{"formula": "Ge", "sg": "Fd-3m", "case": "Hf migration by the interstitial mechanism, diamond-cubic, charge +2, unpaired electrons: 2", "xc": "DFT-r2SCAN", "migration barrier for 3D diffusion [eV]": 1.54}
{"formula": "bixbyite In₂O₃", "case": "Br diffusing interstitially, 1- charge state", "xc": "DFT-HSE06", "remark": "In r2SCAN a form with the displaced host atom further from the guest, or the host further rearranged, lies up to 0.3 eV below the lowest compact form; this method missed its lab check", "activation energy for 3D migration [eV]": 1.89}
{"formula": "wurtzite AlN", "sg": "P6₃mc, #186", "case": "O diffusing interstitially, neutral charge state", "xc": "DFT-HSE06", "migration barrier for 3D diffusion [eV]": 2.10}
{"formula": "zircon-type LuVO₄", "case": "Lu vacancy hopping, ion charge: 3, path: the easiest", "xc": "r2SCAN on a learned potential's paths", "migration energy barrier [eV]": 2.30}
{"formula": "ordered zinc blende Si₀.₅Ge₀.₅", "case": "Hf diffusing interstitially, neutral charge state, unpaired electrons: 2", "xc": "DFT-HSE06", "remark": "If the spin changes on the way, to 0 unpaired electrons, the barrier in HSE06 could be as low as 1.75 eV", "activation energy for 3D migration [eV]": 1.95}
{"formula": "BaCuScTe₂Se", "sg": "Cmcm, #63", "case": "Cu vacancy hopping, ion charge: 1, path: the easiest", "xc": "HSE06 on a learned potential's paths", "migration energy barrier [eV]": 1.04}
{"formula": "zircon-type HfSiO₄", "case": "P diffusing interstitially, 5+ charge state", "xc": "RPA+ on HSE06's orbitals", "remark": "r2SCAN's barrier changed by -0.31 eV from the smaller supercell to the larger, so it may not be converged in the cell's size; In r2SCAN a form with the displaced host atom further from the guest, or the host further rearranged, lies up to 0.6 eV below the lowest compact form; r2SCAN's value in the smaller cell, where this and the later corrections are taken, differs from the larger cell's by 0.31 eV; this method missed its lab check", "diffusion barrier along [0 0 1] [eV]": 1.47}
{"formula": "θ-Al₂O₃", "case": "F diffusing interstitially, 1- charge state", "xc": "DFT-HSE06", "remark": "this method missed its lab check", "diffusion barrier along [0 1 0] [eV]": 0.68}
{"formula": "LaPt₂B", "sg": "P6₂22, #180", "case": "Pt vacancy hopping, path: the easiest", "xc": "r2SCAN on a learned potential's paths", "migration energy barrier [eV]": 1.13}
{"formula": "Sc2O3", "case": "Mg migration by the interstitial mechanism, bixbyite, charge +2", "xc": "DFT-r2SCAN", "remark": "1 of the search's elastic bands or relaxations gave no result, which could hide a lower path; this method missed its lab check", "activation energy for 3D migration [eV]": 1.61}
{"formula": "rhombohedral Bi₂Se₃", "sg": "R3̄m, #166", "case": "Bi vacancy hopping, ion charge: 3, path: the easiest", "xc": "HSE06 on a learned potential's paths", "migration energy barrier [eV]": 1.34}
{"formula": "Ba₂Nb₂O₇", "sg": "Cmc2₁, #36", "case": "Ba vacancy hopping, ion charge: 2, path: the easiest", "xc": "HSE06 on a learned potential's paths", "migration energy barrier [eV]": 1.25}
{"formula": "rutile SnO₂", "case": "diffusion of Sn-site Ti via Sn vacancies, 4- charge state", "xc": "DFT-HSE06", "remark": "r2SCAN's value in the smaller cell, where this and the later corrections are taken, differs from the larger cell's by 0.29 eV; this method missed its lab check", "diffusion barrier along [0 0 1] [eV]": 3.28}
{"formula": "Zn₃WN₄", "sg": "Pmn2₁, #31", "case": "Zn diffusing interstitially, ion charge: 2, path: the easiest", "xc": "r2SCAN on a learned potential's paths", "migration energy barrier [eV]": 0.26}
{"formula": "zinc blende AlAs", "sg": "F4̄3m, #216", "case": "In diffusing interstitially, 3+ charge state", "xc": "DFT-HSE06", "migration barrier for 3D diffusion [eV]": 1.52}
{"formula": "β-Si₃N₄", "case": "H diffusing interstitially, 1- charge state", "xc": "DFT-r2SCAN", "remark": "this method missed its lab check", "diffusion barrier along [0 0 1] [eV]": 0.72}
{"formula": "4H-SiC", "case": "diffusion of C-site B via C vacancies, 1+ charge state", "xc": "RPA+ on HSE06's orbitals", "remark": "this method missed its lab check", "hopping barrier within the (0 0 1) plane [eV]": 5.25}
{"formula": "cuprite Cu₂O", "case": "Ni diffusing interstitially, 1+ charge state, unpaired electrons: 1", "xc": "DFT-r2SCAN", "remark": "this method missed its lab check", "activation energy for 3D migration [eV]": 0.57}
{"formula": "hexagonal GeSb2Te4", "sg": "R-3m", "case": "Ge migration by the vacancy mechanism, charge: 2, path: the easiest", "xc": "r2SCAN+rVV10 on a learned potential's paths", "migration energy barrier [eV]": 1.38}
{"formula": "α-quartz SiO₂", "sg": "P3₂21, #154", "case": "Al diffusing interstitially, 1+ charge state", "xc": "DFT-HSE06", "migration energy barrier along the [0 0 1] direction [eV]": 1.19}
{"formula": "zinc blende GaP", "case": "Mo diffusing interstitially, neutral charge state", "xc": "RPA+ on r2SCAN's orbitals", "remark": "If the spin changes on the way, to 4 unpaired electrons, the barrier in r2SCAN could be as low as 1.72 eV; If the spin changes on the way, to 4 unpaired electrons, the barrier in HSE06 could be as low as 1.74 eV; If the spin changes on the way, to 2 unpaired electrons, the barrier in r2SCAN in the smaller cell could be as low as 2.10 eV", "activation energy for 3D migration [eV]": 2.43}
{"formula": "zinc blende CdTe", "sg": "F4̄3m, #216", "case": "Cr diffusing interstitially, 1+ charge state, unpaired electrons: 5", "xc": "DFT-HSE06", "remark": "The lowest form's or the saddle's largest moves, in the smaller cell and then in HSE06, add up to over 0.8 Å, so HSE06's value is less sure", "migration barrier for 3D diffusion [eV]": 0.24}
{"formula": "Ga2O3", "case": "F migration by the interstitial mechanism, β-phase, charge +1", "xc": "DFT-r2SCAN", "remark": "The lowest form's or the saddle's largest moves, in the smaller cell and then in HSE06, add up to over 0.8 Å, so HSE06's value is less sure; At the highest saddle the closed shell isn't the lowest electronic state; this method missed its lab check", "diffusion barrier along [0 1 0] [eV]": 1.40}
{"formula": "Y3PO3", "sg": "C2/m", "case": "Y migration by the vacancy mechanism, charge: 3, path: the easiest", "xc": "r2SCAN on a learned potential's paths", "migration energy barrier [eV]": 1.47}